DFT results

NbV5C3 (space group P31m, no. 157) by HSE06 hybrid DFT -> unit cell volume 99.92 Å³, number of formula units Z 1, volume per atom 11.10 Å³
wurtzite AlAs (space group P63mc) by DFT (PBEsol) -> cell volume V (4 atoms) 91.85 Å³, volume per atom 22.96 Å³
LaAgGe2S6 (space group C2/c, no. 15) by r2SCAN meta-GGA -> conventional cell volume (Z = 4) 966.8 Å³
MgZn2Se3 (space group I-4m2, no. 119) by DFT (PBEsol) -> unit cell volume (Z = 2) 283.7 Å³, volume per atom 23.64 Å³
LaRu3Si2 (space group P6/mmm, no. 191) by r2SCAN meta-GGA -> conventional cell volume 100.3 Å³, number of formula units Z 1, volume per atom 16.72 Å³
La2MnIr3P4 (space group P-4m2, no. 115) by SevenNet-0 (machine-learned potential) -> unit cell volume 172.6 Å³, number of formula units Z 1
BaMoAgP3 (space group P2, no. 3) by r2SCAN meta-GGA -> volume of the conventional unit cell (Z = 4) 510.5 Å³
Cd3HgSe4 (space group I-42m, no. 121) by PET-OMAD-S (machine-learned potential) -> unit cell volume 452.8 Å³, number of formula units Z 2